Calculated properties

r²SCAN predicts that Fe4NiRh (C2/m, No. 12) has a cell volume per atom of 12.3 Å^3/atom.
r²SCAN + spin-orbit coupling predicts that CrRh2Pt (I-4m2, No. 119) has a MAE density of -3.86 MJ/m³ and a magnetocrystalline anisotropy (MCA) of -1.3 meV per magnetic atom.